DFT results

1. Ti$_3$TeO$_8$ [P1]: r2SCAN meta-GGA energy above the hull (EAH) 137 meV/atom, cohesive energy E$_c$ 5.88 eV atom⁻¹, density ρ 3.04 g cm⁻³, spin-orbit-corrected formation energy per atom -2.624 eV atom⁻¹
2. PbCdSiS$_4$ [Pnma]: r2SCAN+rVV10 magnetic moment per atom 0.00 μB per atom
3. Mg$_2$Ga$_2$S$_5$ [P-3m1], conduction electrons: r2SCAN+SOC highest power factor normalised by the relaxation time at 300 K with a Seebeck coefficient of magnitude no less than 100 microvolts per K 2.2 ×10¹⁰ W/(m K² s), highest power factor normalised by the relaxation time at 600 K with a Seebeck coefficient of magnitude no less than 100 microvolts per K 7.1 ×10¹⁰ W/(m K² s)
4. HoAlO$_3$ perovskite: r2SCAN meta-GGA root mean square displacement (RMSD) of Ho along the crystallographic a axis at 298 K 0.059 angstrom, rms displacement u$_{rms}$ of Ho along [010] at T = 298 K 0.058 angstrom, u$_{rms}$,∥c(Ho, 298 K) 0.060 angstrom, root mean square displacement (RMSD) of Al along the crystallographic a axis at 298 K 0.057 angstrom, rms displacement u$_{rms}$ of Al along [010] at T = 298 K 0.054 angstrom, u$_{rms}$,∥c(Al, 298 K) 0.056 angstrom
5. Cd$_5$HgS$_2$Te$_4$ [P3m1], $\mathrm{Bi_{Te}}$ (site 4 of 4), 1-in-12 replacement: HSE06 hybrid DFT (remark: doubtful: a missing or small moment may come from starting with too little spin, or none) net spin magnetic moment per cell 0.000 Bohr magnetons, largest on-site spin moment 0.000 Bohr magnetons
6. Hf$_4$Si$_3$Ge [Pm]: DFT (PBEsol) enthalpy of formation -0.85 eV atom⁻¹
7. Ti6Ru7Al16 [Fm-3m]: r2SCAN meta-GGA Ti 3d partial density of states at the Fermi level per eV per Ti atom 1.23, Ru 4d partial density of states at the Fermi level per eV per Ru atom 0.63, Al 3p partial density of states at the Fermi level per eV per Al atom 0.23
8. V$_7$CrGa$_4$N$_4$ [Pm]: r2SCAN meta-GGA (remark: the magnetic order is undecided) largest atomic magnetic moment 2.20 Bohr magnetons, spontaneous magnetization 0.00 T, absolute DOS spin polarization at E$_F$ 0.00 %